Compound; Space group; Theory; Result
KS6; P1; r2SCAN+rVV10; "volume of the conventional unit cell 768.3 Å³; number of atoms in the cell 28"
La2RuNiO6; P4/mmm; PBEsol; "volume of the conventional unit cell 115.7 Å³; number of atoms in the cell 10; volume per atom 11.57 Å³"